DFT results

Formula  Symmetry  Functional  Result
Cr2 Fe1  P-3m1  r²SCAN  cell volume 33.88 Å³; number of atoms in the cell 3
O5 Sc2 W1  Pnnm  r²SCAN  cell volume (Z = 4) 406.4 Å³
Cd3SSe2  I-4m2  r²SCAN  cell volume 331.8 Å³; number of atoms in the cell 12; volume per atom 27.65 Å³
LiRhCl4  P2/c  r²SCAN  cell volume (Z = 2) 245.6 Å³; volume per atom 20.47 Å³
RhHgPb  P4/mbm  r2SCAN+rVV10  cell volume (Z = 4) 253.9 Å³
Cl6 Hf2 Na1  P-31m  PBEsol  cell volume (9 atoms) 214.1 Å³
Cu1 Lu1 Te2  P3m1  r2SCANh  cell volume (4 atoms) 109.9 Å³; volume per atom 27.47 Å³
hexagonal close-packed Y  -  r2SCAN+D4  cell volume (2 atoms) 66.94 Å³